DFT results

Within DFT-PBEsol, Ga2AlP3 [I-4m2] is found to have a shear modulus (Hill average) of 50.55 GPa, a Young's modulus (Hill average) of 126.7 GPa, an elastic constant C11 of 162.4 GPa, an elastic constant C12 of 32.30 GPa and an elastic constant C13 of 62.25 GPa.
Within DFT-r2SCAN, K5Nb3O10 [R3m] is found to have a formation energy of -2.53 eV per atom.
Within optB88-vdW, TaTiMo2 [P2/m] is found to have a volume of 16.5 Å³ per atom.
Within DFT-r2SCAN, UB2O6 [C2/c] is found to have an electronic permittivity of 3.21.